First-principles data

| formula | space group | method | result |
|---|---|---|---|
| AgBaCeSSe$_{2}$ | Cmcm | r²SCAN+rVV10 | barycentre of the filled part of the Ce 4f band referenced to the valence band edge E$_{v}$ -0.26 eV; selenium 4p occupation number per atom 4.9; barycentre of the filled part of the Se 4p band referenced to the valence band edge E$_{v}$ -2.82 eV; sulfur 3p occupation number per atom 4.9; barycentre of the filled part of the S 3p band referenced to the valence band edge E$_{v}$ -3.66 eV |
| CuIn$_{3}$Se$_{5}$ | P1 | r²SCAN+rVV10 | barycentre of the filled part of the Se 4p band referenced to the valence band edge E$_{v}$ -3.08 eV |
| K2Sn2S5 | C2/c | r²SCAN+rVV10 | barycentre of the filled part of the S 3p band referenced to the valence band edge E$_{v}$ -1.74 eV |
| Cs$_{2}$I$_{4}$InTl | P2/m | r²SCAN+rVV10 | barycentre of the filled part of the In 5s band referenced to the valence band edge E$_{v}$ -2.50 eV; indium 5p occupation number per atom 0.9; iodine 5p occupation number per atom 5.5; barycentre of the filled part of the I 5p band referenced to the valence band edge E$_{v}$ -1.57 eV |
| Rb$_{2}$Se$_{4}$SrTh | P2/m | r²SCAN+rVV10 | barycentre of the filled part of the Se 4p band referenced to the valence band edge E$_{v}$ -1.18 eV |
| BiBr$_{5}$CuNa | C2/c | r²SCAN+rVV10 | barycentre of the filled part of the Br 4p band referenced to the valence band edge E$_{v}$ -3.13 eV |
| Cs2KUSe4 | P2/m | r²SCAN+rVV10 | barycentre of the filled part of the U 5f band referenced to the valence band edge E$_{v}$ -0.72 eV; selenium 4p occupation number per atom 4.7; barycentre of the filled part of the Se 4p band referenced to the valence band edge E$_{v}$ -1.43 eV |
| AuGdSe$_{2}$ | P-42$_{1}$m | r2SCAN | barycentre of the filled part of the Se 4p band referenced to the valence band edge E$_{v}$ -2.81 eV |
| As$_{12}$Ru$_{4}$Th | Im-3 | r2SCAN | barycentre of the filled part of the As 4s band referenced to the valence band edge E$_{v}$ -11.41 eV; arsenic 4p occupation number per atom 3.3; barycentre of the filled part of the As 4p band referenced to the valence band edge E$_{v}$ -3.88 eV |
| Cd$_{2}$Cl$_{7}$Tl$_{3}$ | Pbam | r²SCAN+rVV10 | barycentre of the filled part of the Cl 3p band referenced to the valence band edge E$_{v}$ -2.27 eV |
| CaCsI$_{6}$U | P-31c | r²SCAN+U | barycentre of the filled part of the I 5p band referenced to the valence band edge E$_{v}$ -2.37 eV |
| CuGa2Se3Br | Cm | r²SCAN+rVV10 | barycentre of the filled part of the Se 4p band referenced to the valence band edge E$_{v}$ -3.76 eV; bromine 4p occupation number per atom 5.3; barycentre of the filled part of the Br 4p band referenced to the valence band edge E$_{v}$ -3.92 eV |
| Rb2LiSbCl6 | Fm-3m, No. 225 | r²SCAN+rVV10 | barycentre of the filled part of the Cl 3p band referenced to the valence band edge E$_{v}$ -2.48 eV |
| AcBr$_{6}$KSn | P4$_{2}$nm | r²SCAN+rVV10 | barycentre of the filled part of the Sn 5s band referenced to the valence band edge E$_{v}$ -4.61 eV; tin 5p occupation number per atom 1.4; bromine 4p occupation number per atom 5.4; barycentre of the filled part of the Br 4p band referenced to the valence band edge E$_{v}$ -1.82 eV |
| InAlP2S8 | P222 | r²SCAN+rVV10 | barycentre of the filled part of the S 3p band referenced to the valence band edge E$_{v}$ -2.43 eV |
| CoS$_{3}$TiTl | P2$_{1}$/m | r2SCAN | barycentre of the filled part of the Ti 3d band referenced to the valence band edge E$_{v}$ -3.05 eV; sulfur 3p occupation number per atom 4.7; barycentre of the filled part of the S 3p band referenced to the valence band edge E$_{v}$ -3.67 eV |
| GaC3H7S2 | P-1 | r²SCAN+rVV10 | barycentre of the filled part of the H 1s band referenced to the valence band edge E$_{v}$ -5.34 eV; sulfur 3p occupation number per atom 4.4; barycentre of the filled part of the S 3p band referenced to the valence band edge E$_{v}$ -2.34 eV |
| HNbSTe | R3m | r²SCAN+rVV10 | barycentre of the filled part of the Te 5p band referenced to the valence band edge E$_{v}$ -2.60 eV; sulfur 3p occupation number per atom 4.4; barycentre of the filled part of the S 3p band referenced to the valence band edge E$_{v}$ -3.00 eV |
| K2BiAuCl6 | P1 | r²SCAN+rVV10 | barycentre of the filled part of the Au 5d band referenced to the valence band edge E$_{v}$ -1.68 eV; chlorine 3p occupation number per atom 5.5; barycentre of the filled part of the Cl 3p band referenced to the valence band edge E$_{v}$ -2.10 eV |
| Rb2KWCl8 | P-1, No. 2 | r²SCAN+U+rVV10 | barycentre of the filled part of the Cl 3p band referenced to the valence band edge E$_{v}$ -2.07 eV |
| CsAgHfCl6 | P-31c | r²SCAN+rVV10 | barycentre of the filled part of the Cl 3p band referenced to the valence band edge E$_{v}$ -2.60 eV |
| Br$_{4}$GaK$_{2}$Tl | P2/m | r²SCAN+rVV10 | barycentre of the filled part of the Ga 4s band referenced to the valence band edge E$_{v}$ -2.71 eV; gallium 4p occupation number per atom 0.8; bromine 4p occupation number per atom 5.6; barycentre of the filled part of the Br 4p band referenced to the valence band edge E$_{v}$ -1.57 eV |
| NaGaTe2 | I4/mcm, No. 140 | r²SCAN+rVV10 | barycentre of the filled part of the Te 5p band referenced to the valence band edge E$_{v}$ -2.06 eV |
| K3AcSb2Se6 | C2/m | r²SCAN+rVV10 | barycentre of the filled part of the Sb 5s band referenced to the valence band edge E$_{v}$ -7.67 eV; antimony 5p occupation number per atom 2.3; selenium 4p occupation number per atom 4.8; barycentre of the filled part of the Se 4p band referenced to the valence band edge E$_{v}$ -1.76 eV |